* Cu4 Lu3 Si4 in Immm, #71: r²SCAN EFG V_zz (Cu) -2.05 ×10²¹ V/m², electric field gradient asymmetry η at the copper nucleus 0.56, magnitude of the Cu quadrupole coupling constant 10.9 MHz, highest nuclear quadrupole resonance frequency of copper 5.72 MHz
* Ir2ZnSi in Fm-3m: r²SCAN interband ε_2 at 3 eV 16, interband ε_2 at 5 eV 9.7
* Al12 La4 Rh1 in Im-3m, #229: r²SCAN ΔH_f -0.50 eV atom⁻¹
* tetragonal arsenic pentoxide: HSE calculated E_g^dir 3.72 eV, calculated band-gap energy (incl. SOC) 3.72 eV, crystallographic density D_x 4.45 g/cm³, energy relative to competing phases -130 meV atom⁻¹ [experiment: As2O5 (amorphous): density = 4.32 g/cm³ (298 K)]